DFT results

Measurements on ZnP2 (phase not stated) find a formation enthalpy of -101.7 kJ/mol (298 K). At the DFT (LDA) level, ZnP2 (No. 98) shows an E_f of -0.17 eV per atom. As measured, In2Se3 (hexagonal) has a formation enthalpy of -343 kJ/mol. According to r2SCAN+rVV10, γ-In2Se3 has an E_f of -0.67 eV per atom. At the r2SCAN+U+rVV10 level, TlFeBr5 (No. 2) shows an E_f of -0.62 eV per atom. At the DFT-r2SCAN level, Pt2Sc2O7 (No. 227) shows an E_f of -2.15 eV per atom. At the DFT-r2SCAN level, Sr3In2Ga3 (Cmcm) shows an E_f of -0.55 eV per atom. At the DFT-r2SCAN level, CsK4Cu3F12 (No. 204) shows an E_f of -2.38 eV per atom. At the BEEF-vdW level, lorándite TlAsS2 shows an E_f of -0.32 eV per atom. According to DFT-r2SCAN, Eu3Mg5Ge5 (No. 62) has an E_f of -0.58 eV per atom. At the r2SCAN+SOC level, GaAl3AsSb3 (No. 156) shows an E_f of -0.28 eV per atom. According to r2SCAN+rVV10, C16H15NO2S (P-1) has an E_f of -0.13 eV per atom. According to DFT-r2SCAN, AgCd2ZnF8 (No. 2) has an E_f of -2.18 eV per atom. Experiment gives NbCr2 (Fd-3m) a formation enthalpy of -0.0722 eV/atom (cubic, 298 K). According to AM05, C15 NbCr2 (No. 227) has an E_f of -0.04 eV per atom. At the AM05 level, Co2NiCuAl4 (Amm2) (remark: doubtful: it includes the strain energy of another functional's geometry) shows an E_f of -0.53 eV per atom. According to RPA@r2SCAN, SnGe3 (No. 115) has an E_f of 0.05 eV per atom. According to DFT-r2SCAN, Ca2NiFeN2 (No. 47) has an E_f of -0.74 eV per atom. According to DFT-r2SCAN, ScPtP (No. 187) has an E_f of -1.34 eV per atom. According to DFT-r2SCAN, Mg14MnSb (No. 187) has an E_f of -0.01 eV per atom. At the DFT-r2SCAN level, Cs2K3NpO6 (No. 12) shows an E_f of -2.17 eV per atom. At the MACE-MPA-0 (machine-learned potential) level, MgLa3N (No. 221) shows an E_f of -0.62 eV per atom. According to DFT-r2SCAN, TiMoCr4 (No. 216) has an E_f of 0.17 eV per atom. At the HSE06+D3 level, SnPTe3 (R-3) shows an E_f of -0.01 eV per atom. At the r2SCAN+rVV10 level, CdHF (No. 69) shows an E_f of -1.18 eV per atom. At the DFT-r2SCAN level, Sr4Ru2MoO12 (R-3) shows an E_f of -2.32 eV per atom. At the DFT-r2SCAN level, Mn2CoGaN (C2/m) shows an E_f of -0.28 eV per atom.